DFT results

| crystal | symmetry | functional | result |
|---|---|---|---|
| Ni2B | I4/mcm, no. 140 | PET-OMat-S (machine-learned potential) | unit cell volume (12 atoms) 104.8 Å³; volume per atom 8.735 Å³ |
| zinc-blende InSb | F-43m | r²SCAN | unit cell volume (8 atoms) 281.9 Å³ |